Calculated properties

* NaNd₂Co₂Si₂ (I4/mmm): PBEsol unit cell volume (14 atoms) 297.6 Å³
* TiS₂I₂ (C2/m): PET-OMat-S+D3(BJ) (machine-learned potential) cell volume V (Z = 4) 543.1 Å³, volume per atom 27.15 Å³
* Cs-I: PBEsol unit cell volume 216.9 Å³, number of atoms in the cell 2
* BiSc2O2 (I4/mmm): r²SCAN unit-cell volume 171.2 Å³, number of formula units Z 2, volume per atom 17.12 Å³
* TmFe2Si2 (I4/mmm): PBE volume of the conventional unit cell (10 atoms) 146.3 Å³
* BaSrCa14 (Amm2): r²SCAN unit cell volume 1449 Å³, number of atoms in the cell 32
* NiIrGa (C2/m): r²SCAN unit-cell volume (12 atoms) 154.7 Å³
* K₂LaPaS₄ (P2/m): r²SCAN+rVV10 unit-cell volume (Z = 1) 219.0 Å³
* KNaAl2S4 (I422): HSEsol unit-cell volume (16 atoms) 335.4 Å³, volume per atom 20.96 Å³
* AlB3As4 (Imm2): LDA conventional cell volume 303.4 Å³, number of atoms in the cell 16
* ZrTiPd₂Si₄ (Pm): PBEsol volume of the conventional unit cell 121.7 Å³, number of formula units Z 1
* SrLaYScO₅Cl (P4/nmm): r²SCAN+rVV10 cell volume V (20 atoms) 310.2 Å³
* zinc-blende ZnSe (F4̄3m): Stillinger-Weber (force field) unit cell volume (8 atoms) 182.2 Å³, volume per atom 22.77 Å³
* Ca₃ZrPd₄ (P4/mmm): MACE-MPA-0 (machine-learned potential) volume of the unit cell (Z = 1) 171.1 Å³
* tetragonal LiNH₂: r²SCAN unit cell volume 250.6 Å³, number of formula units Z 8
* Fe2CoMn (P4/mmm): PBEsol (remark: doubtful) unit-cell volume 125.5 Å³, number of atoms in the cell 12
* YPtSb (F-43m): r²SCANh conventional cell volume 283.6 Å³, number of atoms in the cell 12
* Ba₄O(O₂)₃ (I4/mmm): r²SCAN conventional cell volume 389.4 Å³, number of atoms in the cell 22, volume per atom 17.70 Å³
* Y₄BS₃ (Cmmm): PBEsol unit cell volume 321.8 Å³, number of atoms in the cell 16
* Li₂O (Fm3̄m): PBEsol volume of the unit cell (12 atoms) 96.06 Å³
* Sr₃PtN₂S₂ (Pm): r²SCAN unit cell volume (Z = 10) 1991 Å³
* AuAgAl (R3m): r²SCAN conventional cell volume (hexagonal axes, 9 atoms) 151.0 Å³
* Mg2Zn5O7 (R3m): r²SCAN+rVV10 unit cell volume (hexagonal axes, 42 atoms) 491.7 Å³
* Y₃Ir₂Si₄ (C2/m): r²SCAN unit cell volume (Z = 2) 353.9 Å³